Simulation summary

| Crystal | Space group | Method | Result |
|---|---|---|---|
| Al2In3P2Sb3 | R3m, #160 | rMS-RPBEl | unit cell volume (hexagonal axes) 886.8 Å³; number of atoms in the cell 30 |
| SnNaPO5 | C2/c, #15 | PBEsol | unit cell volume 386.0 Å³; number of formula units Z 4 |
| TaAgK2Se4 | Fddd, #70 | HSEsol | unit cell volume 1922 Å³; number of formula units Z 8 |
| α-IrV | Cmmm, #65 | HSE06 | unit cell volume 107.4 Å³; number of atoms in the cell 8; volume per atom 13.43 Å³ |
| Zn3TeI4 | I-4m2 | r²SCAN+rVV10 | unit cell volume (Z = 2) 546.6 Å³ |
| Pd7PtSi4 | Pmm2, #25 | PBEsol | unit cell volume 168.5 Å³; number of atoms in the cell 12 |
| RuNb2O5 | P-1 | r2SCAN | unit cell volume (Z = 8) 894.1 Å³ |
| Co3Fe4 | R-3m, #166 | PBE | unit cell volume (hexagonal axes) 241.4 Å³; number of atoms in the cell 21 |